Computed values

Q: What does r2SCAN + SOC give for the Mn-Ir-Ga compound Mn₂IrGa (space group P4/mmm, #123)?
A: The orbital contribution to the Mn magnetic moment with spins oriented along the c axis is 0.031 Bohr magnetons.

Q: What does DFT (r2SCAN) give for the Zr-Nb-Zn compound ZrNbZn₆ (space group P4/mmm, #123)?
A: The D_calc is 7.665 g/cm³, the nearest-neighbor distance averaged over all atoms is 2.770 Å, the length of lattice vector a is 3.968 Å, the length of lattice vector c is 7.933 Å and the average of the 12 shortest interatomic distances from the Zr site is 2.837 Å.

Task: estimate the DFT (r2SCAN) result for NiGe(101)/Ge(111) interface with interstitial Cl (1.79·10¹⁴ at./cm²) (remark: another sort of site lies lower; the Fermi level reaches a band edge; a lone dopant may differ; an idealized interface; this method failed its lab check).
Answer: change in the conduction-band Schottky barrier with dopant segregation (doped − undoped) 0.11 eV

Q: What does DFT (r2SCAN) give for Sr6MgIn5 (space group Immm)?
A: The zz component of the Mg electric-field-gradient tensor in its principal axis system is 0.17 ×10²¹ V/m², the (Vxx − Vyy)/Vzz at the Mg site is 0.32, the magnitude of CQ(Mg) is 0.823 MHz and the highest-frequency Mg NQR line is 0.242 MHz.

Q: What does hybrid DFT (HSE06) give for Cs2Hg(NO3)2 (space group C2/m)?
A: The theoretical min. direct gap is 4.48 eV, the theoretical Eg^SOC is 4.19 eV and the theoretical minimum direct band gap with spin-orbit coupling is 4.46 eV.

Task: estimate the r2SCAN shifted to the HSE06 gap result for orthorhombic barium silicide.
Answer: theoretical E_onset − Eg 0.15 eV, threshold energy for direct absorption of 10 per micrometer 1.78 eV, optical absorption coefficient for vertical transitions at a wavelength of 589 nm 19 per μm and theoretical maximum power conversion efficiency of a 0.5 μm thick solar cell from direct absorption 28.3 %

Task: estimate the DFT (r2SCAN) result for Ba2V2O7 (space group P-1).
Answer: K/μ 2.48, vl 4.57 km/s, transverse wave speed cT 2.34 km/s, average acoustic velocity 2.62 km/s, Debye temperature TD 309 K and amorphous limit of the lattice thermal conductivity 0.81 W/(m·K)

Q: What does r2SCAN+rVV10 give for CsGdZnPo3 (space group Cmcm)?
A: The magnitude of CQ(Gd) is 146 MHz, the highest-frequency Gd NQR line is 74.7 MHz, the zz component of the Zn electric-field-gradient tensor in its principal axis system is -2.42 ×10²¹ V/m², the (Vxx − Vyy)/Vzz at the Zn site is 0.59, the magnitude of CQ(Zn) is 7.15 MHz and the highest-frequency Zn NQR line is 2.03 MHz.

Q: What does DFT (r2SCAN) give for SrCa5 (space group Pmmn)?
A: The shear modulus is 8.6 GPa, the Young's modulus E is 21.9 GPa, the Poisson coefficient is 0.28, the D_calc is 1.76 g/cm³, the bulk modulus −V(∂P/∂V) is 16.7 GPa and the universal anisotropy factor AU is 3.6.

Task: estimate the r2SCAN+U+rVV10 result for K2InTiCl6 (space group P-1).
Answer: magnetisation μ0M 0.041 T

Q: What does r2SCAN + SOC give for mobile electrons in barium lanthanum silver sulfide BaLaAgS₃ (space group Cmcm, #63)?
A: The thermopower S with 1e+18 carriers/cm³ at 300 K is -474 μV/K, the thermopower S with 1e+19 carriers/cm³ at 300 K is -280 μV/K, the thermopower S with 1e+20 carriers/cm³ at 300 K is -111 μV/K and the thermopower S with 1e+21 carriers/cm³ at 300 K is -28 μV/K.

Q: What does DFT (r2SCAN) give for the (101) facet of Ti-V-Mn compound TiV₂Mn₂ (space group I4/mmm, #139)?
A: The surface energy σ is 2.2 J/m^2.

Q: What does HSE03 give for the Al-W compound AlW₇ (space group P4/mmm, #123)?
A: The theoretical energy gap is 0.0 eV.

Q: What does DFT (r2SCAN) give for the Y-Pd-In-Sn compound Y₃Pd₃In₂Sn (space group Amm2, #38)?
A: The interband part of Im ε(ω) at a photon energy of 0.5 eV is 24, the interband part of Im ε(ω) at a photon energy of 0.75 eV is 16, the interband part of Im ε(ω) at a photon energy of 1 eV is 21, the interband part of Im ε(ω) at a photon energy of 1.25 eV is 29, the interband part of Im ε(ω) at a photon energy of 1.5 eV is 26 and the interband part of Im ε(ω) at a photon energy of 2 eV is 19.

Q: What does hybrid DFT (HSE06) give for the sodium zinc fluoride Na₃Zn₄F₁₂ (space group Im-3, #204)?
A: The theoretical bandgap Eg for a single spin orientation is 6.98 eV.

Q: What does DFT (r2SCAN) give for Pd₂Ge in contact with β-Ga₂O₃(100)?
A: The interfacial energy is 1.78 J/m^2.

Task: estimate the r2SCAN with HSE06 band edges result for vanadium substituting for Mo in Rb₂MoO₂F₄ (space group Ama2, #40).
Answer: Ec − ε(+/0) 3.35 eV, ε(0/−) − Ev 2.37 eV and Ec − ε(0/−) 2.74 eV

Task: estimate the hybrid DFT (HSE06) result for CaGe₄O₉ (space group C2, #5).
Answer: theoretical minimum direct energy gap 5.183 eV

Q: What does DFT (r2SCAN) give for Zr₆C₂O₃N (space group C2/m, #12)?
A: The shear modulus is 113 GPa, the Young's modulus E is 289 GPa, the Poisson coefficient is 0.27, the D_calc is 7.02 g/cm³, the bulk modulus −V(∂P/∂V) is 213 GPa and the universal anisotropy factor AU is 0.35.

Task: estimate the DFT (r2SCAN) result for Rb2Pb2Si2O7 (space group P-3m1).
Answer: zz component of the Rb electric-field-gradient tensor in its principal axis system 1.84 ×10²¹ V/m², (Vxx − Vyy)/Vzz at the Rb site 0.00, magnitude of CQ(Rb) 5.94 MHz, highest-frequency Rb NQR line 2.97 MHz, zz component of the Pb electric-field-gradient tensor in its principal axis system -34.8 ×10²¹ V/m² and (Vxx − Vyy)/Vzz at the Pb site 0.00

Task: estimate the DFT (r2SCAN) result for Ti₄AsTe₅ (space group C2/m, #12).
Answer: volume per atom 24 Å^3/atom

Task: estimate the DFT (r2SCAN) result for Sc substituting for Hg in cubic HgTe (space group F-43m) (1 in 16).
Answer: length of lattice vector a 6.591 Å, mean distance between the dopant and its 4 nearest neighbours 2.819 Å and ΔV_atom/V_atom 0.720 %

Task: estimate the r2SCAN+rVV10 result for KAgZrTeSe₂ (space group P2₁/m, #11).
Answer: average Bader volume of K 20.8 Å3, average Bader volume of Ag 20.2 Å3, average Bader volume of Zr 13.9 Å3, average Bader volume of Te 39.8 Å3 and average Bader volume of Se 33.2 Å3

Q: What does HSE06+D3 give for a 2D sheet of calcium lead iodide Ca₂PbI₆ (space group P-31m, #162) (2L)?
A: The nearest-neighbor distance averaged over all atoms is 3.158 Å, the distance between the outermost atomic planes is 10.70 Å and the average spacing between neighboring layers is 7.149 Å.